Calculated properties

compound	space group	case	functional	remark	result
ZrIn2Ga	I4/mmm	at 1.5 GPa	r²SCAN-L	-	density of states within about 0.2 eV of the Fermi energy 0.298 states/eV per atom; average Fermi velocity 7.350 10⁵ m/s
RuCoCu2Al6	P3m1, #156	-	AM05	-	density of states within about 0.2 eV of the Fermi energy 0.342 states/eV per atom
W2AlC	P63/mmc, #194	-2.25% biaxial strain in the (10-10) plane, other dimensions held	mBEEF	-	density of states within about 0.2 eV of the Fermi energy 0.521 states/eV per atom; elastic strain energy 24.75 meV atom⁻¹; mean in-plane stress σ∥ (positive = tensile) -14.31 GPa
NiFe3O6	Cmmm, #65	-	r²SCAN	-	density of states within about 0.2 eV of the Fermi energy 0.177 states/eV per atom; degree of spin polarisation around EF -32.92 %; largest local magnetic moment (spin contribution) 3.911 μ_B
BaNi3O4	Cmmm	-	GGA-PBEsol	not the ground state	density of states within about 0.2 eV of the Fermi energy 0.669 states/eV per atom; degree of spin polarisation around EF -53.69 %; largest local magnetic moment (spin contribution) 0.699 μ_B
Co4Ni3Ga	I4/mmm, #139	+1% biaxial strain in the (001) plane, other dimensions held	GGA-PBEsol	-	density of states within about 0.2 eV of the Fermi energy 1.217 states/eV per atom; degree of spin polarisation around EF -65.74 %; largest local magnetic moment (spin contribution) 1.481 μ_B; mean in-plane stress σ∥ (positive = tensile) 4.613 GPa
PtAgCuAl	Pmmm	-0.8% biaxial strain in the (001) plane	r²SCAN	-	density of states within about 0.2 eV of the Fermi energy 0.335 states/eV per atom; average Fermi velocity 7.897 10⁵ m/s; elastic strain energy 1.513 meV atom⁻¹; mean in-plane stress σ∥ (positive = tensile) -2.132 GPa
TiRh	P4/mmm	+3% uniaxial strain along [001], other dimensions held	rSCAN	doubtful: the average over energy may be far from the value at the Fermi level itself, and can even change the other way	density of states within about 0.2 eV of the Fermi energy 1.188 states/eV per atom
Ta3Ni	Pm-3n	-	r²SCAN+rVV10	-	density of states within about 0.2 eV of the Fermi energy 0.920 states/eV per atom
Ni3Mn3Ga2	Pmmm	on the lattice of Ni3Zn3Ga2	r²SCAN	-	density of states within about 0.2 eV of the Fermi energy 0.451 states/eV per atom; degree of spin polarisation around EF -28.58 %; G_Hill 69.29 GPa; E_VRH 181.2 GPa; largest local magnetic moment (spin contribution) 3.701 μ_B; VRH Poisson's ratio 0.307
LaCoSi	P4/nmm, #129	-	LDA	-	density of states within about 0.2 eV of the Fermi energy 0.644 states/eV per atom; degree of spin polarisation around EF 16.15 %; largest local magnetic moment (spin contribution) 0.167 μ_B
BaIr2B2	Fddd, #70	-	HSE12s	-	density of states within about 0.2 eV of the Fermi energy 0.150 states/eV per atom
YPt2Ge2	P4/nmm, #129	-	optB86b-vdW	-	density of states within about 0.2 eV of the Fermi energy 0.511 states/eV per atom
nickeline (nickel arsenide)	-	+3% biaxial strain in the (10-10) plane, other dimensions held	LDA	-	density of states within about 0.2 eV of the Fermi energy 0.617 states/eV per atom; average Fermi velocity 5.175 10⁵ m/s; elastic strain energy 25.85 meV atom⁻¹; mean in-plane stress σ∥ (positive = tensile) 9.446 GPa
MgZrAuAg	F-43m, #216	-	LDA	-	density of states within about 0.2 eV of the Fermi energy 0.438 states/eV per atom; average Fermi velocity 5.070 10⁵ m/s
Ni3Si2	R-3m	-	LDA	-	density of states within about 0.2 eV of the Fermi energy 0.531 states/eV per atom
θ-tantalum nitride(11-20) surface	-	4.4 Å film	optB88-vdW	-	density of states within about 0.2 eV of the Fermi energy 1.111 states/eV per atom
SrNiGa3	I4mm, #107	-	r²SCAN-L	-	density of states within about 0.2 eV of the Fermi energy 0.496 states/eV per atom
CoNiGe2	Pmc21, #26	-	optB88-vdW	-	density of states within about 0.2 eV of the Fermi energy 0.365 states/eV per atom
Lu3TlC	Pm-3m, #221	-	optB88-vdW	-	density of states within about 0.2 eV of the Fermi energy 0.116 states/eV per atom
Pt2Mo-type VNi2	Immm, #71	-	HSE	-	density of states within about 0.2 eV of the Fermi energy 0.601 states/eV per atom; average Fermi velocity 5.011 10⁵ m/s
Zr2Co3Ni	R-3m	-0.75% biaxial strain in the (10-10) plane	r²SCAN	-	density of states within about 0.2 eV of the Fermi energy 1.200 states/eV per atom; elastic strain energy 1.628 meV atom⁻¹; mean in-plane stress σ∥ (positive = tensile) -2.720 GPa
In3GaNSb3	Pm	-	HSE	-	density of states within about 0.2 eV of the Fermi energy 0.079 states/eV per atom
Au2AgIn	I4/mmm, #139	-	optB86b-vdW	-	density of states within about 0.2 eV of the Fermi energy 0.319 states/eV per atom; average Fermi velocity 11.86 10⁵ m/s